First-principles data

## Ga3AsBi2 (#156)
PBEsol results
conventional cell volume: 171.7 Å³
number of atoms in the cell: 6